hexagonal MnCoGe (P63/mmc), Pd substituting for Co, 1 in 12 / PBEsol / energy of substitution: 0.2 eV
BaGaBO$_{3}$F$_{2}$ (P6$_{3}$/m, No. 176), Zn dopant on a Ga site (Zn$_{\mathrm{Ga}}$), 1 in 6 / vdW-DF-C09 (remark: doubtful: it includes the strain energy of another functional's geometry) / energy of substitution: 3.1 eV
MgZn$_{5}$Te$_{6}$ (P3m1, No. 156), Al dopant on a Zn site (Al$_{\mathrm{Zn}}$) (site 2 of 5), 1 in 15 / r2SCAN / energy of substitution: 1.4 eV
HfNbCoSi$_{2}$ (C2/m, No. 12), Ga dopant on a Si site (Ga$_{\mathrm{Si}}$) (next to 3 Co, 4 Hf, 1 Nb and 1 Si), 1 in 12 / r2SCAN / energy of substitution: 1.1 eV
Cu$_{2}$ZnSnS$_{4}$ (I$\bar{4}$2m, No. 121), Ag dopant on a Zn site (Ag$_{\mathrm{Zn}}$), 1 in 4 / HSE06 (remark: doubtful: it includes the strain energy of another functional's geometry) / energy of substitution: 2.2 eV
ScIrCoGa (F$\bar{4}$3m, No. 216), Zr dopant on a Sc site (Zr$_{\mathrm{Sc}}$), 1 in 8 / r2SCAN+rVV10 / energy of substitution: -0.2 eV
TiWPt$_{2}$Si$_{4}$ (P4/mmm, No. 123), Nb dopant on a Ti site (Nb$_{\mathrm{Ti}}$), 1 in 4 / r2SCAN+D3(BJ) / energy of substitution: 0.4 eV
Nb$_{5}$Al (C2/m, No. 12), Ga dopant on an Al site (Ga$_{\mathrm{Al}}$), 1 in 4 / LDA (remark: doubtful: it includes the strain energy of another functional's geometry) / energy of substitution: -0.2 eV